First-principles data

We ran r2SCAN on BaCaRu₂Ge₂ [#99] and found that its ΔE_hull is 21 meV per atom, its E_coh is 4.61 eV/atom, its N(EF) is 0.43 per eV per atom, its band-structure Sommerfeld coefficient γ_band is 6.00 mJ/(mol K²) and its calculated density is 6.15 g/cm^3. We ran r2SCAN+U on Ba₂NiNbO₆ [#225] and found that its ΔE_hull is 66 meV per atom, its N(EF) is 0.15 per eV per atom, its band-structure Sommerfeld coefficient γ_band is 3.6 mJ/(mol K²) and its calculated density is 6.63 g/cm^3. We ran PBEsol+DMFT on YMn₂Ga₂C [#123] and found that its γ is 52.410 mJ/(mol K²). We ran r2SCAN on AlTiN₂ [#123] and found that its Cp(300 K) is 72.8 J/(mol K), its specific heat capacity at 300 K is 0.707 kJ/(kg K) and its electronic heat capacity is 0.8 J/(mol K). When ZrSiC₂ [#186] is calculated with r2SCAN, the absolute entropy at 298.15 K is 61.84 J/(mol K). When Cs₅Au₃H [#140] is calculated with r2SCAN, the ΔE_hull is 28 meV per atom, the E_coh is 2.06 eV/atom, the N(EF) is 0.43 per eV per atom, the band-structure Sommerfeld coefficient γ_band is 9.09 mJ/(mol K²), the calculated density is 5.56 g/cm^3 and the DFT+SOC formation energy is -0.253 eV/atom. We ran r2SCAN on Ti₂TaAl₅ [#139] and found that its min. optical phonon freq. at Γ (imag. as negative) is 137.6 cm-1, its mean coefficient of linear thermal expansion at T = 300 K is 8.963 ppm/°C, its Gruneisen gamma at 300 K is 1.498, its isobaric heat capacity at 300 K is 181.12 J/(mol K) and its absolute entropy at 298.15 K is 192.56 J/(mol K). When LuFe₄B [#191] is calculated with r2SCAN, the ΔE_hull is 34 meV per atom, the E_coh is 5.05 eV/atom, the N(EF) is 0.36 per eV per atom, the band-structure Sommerfeld coefficient γ_band is 5.10 mJ/(mol K²) and the calculated density is 8.89 g/cm^3. When Zn-doped AgIn (Zn on 1/10 Ag sites) is calculated with r2SCAN (remark: it fails the test of stability), the reaction volume change ΔV/V0 (elements → compound) is -2.75 %, the formation energy is 0.0202 eV/atom and the reaction energy for formation from competing phases is 0.067 eV/atom. We ran r2SCAN on LaCu2Al4Si [Pmm2] and found that its ΔE_hull is 113 meV per atom, its E_coh is 4.21 eV/atom, its N(EF) is 0.21 per eV per atom, its band-structure Sommerfeld coefficient γ_band is 3.92 mJ/(mol K²) and its calculated density is 4.71 g/cm^3. When LaRhPF [#129] is calculated with PBEsol+DMFT, the γ is 4.244 mJ/(mol K²). When KH₃F₄ [#167] is calculated with r2SCAN, the molar heat capacity at constant volume at 50 K is 47.2 J/(mol K), the molar heat capacity at constant volume at 100 K is 82.4 J/(mol K), the molar heat capacity at constant volume at 200 K is 110.4 J/(mol K), the molar heat capacity at constant volume at 298 K is 126.4 J/(mol K), the molar heat capacity at constant volume at 600 K is 156.0 J/(mol K) and the molar heat capacity at constant volume at 1000 K is 172.8 J/(mol K).